According to HSE06, the H_i defect in Bi2Ge3O9 [No. 176] has a (+1/−1) CTL above the VBM of 3.45 eV and a (+1/−1) CTL below the CBM of 1.08 eV.
At the HSE06 level, the Vac_Se defect in WMoSe4 [No. 35] (atomic position 4e: 0, 0.12, 0.33) shows a (0/−1) CTL above the VBM of 0.89 eV and a (0/−1) CTL below the CBM of 0.61 eV.
At the HSE06 level, interstitial H in Ca2Sb2O7 [Imma] (remark: further charges may be stable) shows a (+1/0) CTL above the VBM of 3.76 eV and a (+1/0) CTL below the CBM of 0.02 eV.
At the PBE0 level, the C_Si-Na_i complex in α-quartz SiO2 (remark: C_Si–Na_i can rearrange into a lower defect) shows a (+2/+1) CTL above the VBM of 0.49 eV and a (+1/0) CTL above the VBM of 6.16 eV.
At the PBE0 level, the Si_Hf-Y_Hf complex in ferroelectric orthorhombic HfO2 shows a (0/−1) CTL above the VBM of 1.43 eV and a (−1/−3) CTL above the VBM of 5.62 eV.
At the HSE06 level, the As_Te defect in Cs2Te2 [No. 55] shows a (+1/0) CTL above the VBM of 0.07 eV, a (+1/0) CTL below the CBM of 1.76 eV, a (0/−1) CTL above the VBM of 0.93 eV and a (0/−1) CTL below the CBM of 0.90 eV.
According to r2SCAN+rVV10 with HSE06 band edges, Se on In's site in Zn3In2Se6 [R3] (site 3a at 0 0 0.16) has a (+1/0) CTL above the VBM of 0.73 eV, a (+1/0) CTL below the CBM of 1.16 eV, a (0/−1) CTL above the VBM of 1.05 eV and a (0/−1) CTL below the CBM of 0.84 eV.
At the r2SCAN with HSE06 band edges level, the Al_Ti defect in Ga4TiO8 [No. 12] (remark: further charges may be stable) shows a (0/−1) CTL above the VBM of 1.37 eV and a (0/−1) CTL below the CBM of 2.89 eV.
At the r2SCAN with HSE06 band edges level, interstitial O in Na4PbO4 [P-1] shows a (+1/0) CTL above the VBM of 1.33 eV, a (+1/0) CTL below the CBM of 1.48 eV, a (0/−1) CTL above the VBM of 1.93 eV and a (0/−1) CTL below the CBM of 0.89 eV.
At the r2SCAN with HSE06 band edges level, the Vac_Cu defect in Cu3NbSe2S2 [No. 35] (crystallographic site 2a located at 0, 0, 0) shows a (0/−1) CTL above the VBM of 0.21 eV and a (0/−1) CTL below the CBM of 2.11 eV.
According to HSE06, the Sr_i defect in SrSc2(SeO3)4 [No. 2] (remark: further charges may be stable) has a (+2/0) CTL above the VBM of 3.36 eV and a (+2/0) CTL below the CBM of 2.27 eV.
According to r2SCAN with HSE06 band edges, the S_F defect in LiAuF4 [No. 15] (8f lattice site located at 0.11, 0.1, 0.68) has a (+2/+1) CTL above the VBM of 1.08 eV, a (+2/+1) CTL below the CBM of 3.26 eV, a (+1/0) CTL above the VBM of 1.85 eV, a (+1/0) CTL below the CBM of 2.48 eV, a (0/−1) CTL above the VBM of 3.12 eV and a (0/−1) CTL below the CBM of 1.22 eV.
According to HSE06, Al on Si's site in ZnSiAsP [Cc] has a (0/−1) CTL above the VBM of 0.03 eV and a (0/−1) CTL below the CBM of 1.78 eV.
At the r2SCAN+rVV10 with HSE06 band edges level, the Li_Zn defect in CdZnTe2 [No. 156] shows a (0/−1) CTL above the VBM of 0.08 eV and a (0/−1) CTL below the CBM of 1.61 eV.
At the HSE06 level, the F_O defect in CaZn3O4 [No. 8] (crystallographic site 2a located at 0.57, 0, 0.25) shows a (+1/0) CTL above the VBM of 2.98 eV and a (+1/0) CTL below the CBM of 0.04 eV.
According to r2SCAN with HSE06 band edges, the Vac_O defect in LaY7O12 [No. 15] (8f lattice site located at 0.13, 0.36, 0.03) has a (−1/−2) CTL above the VBM of 5.34 eV and a (−1/−2) CTL below the CBM of 0.23 eV.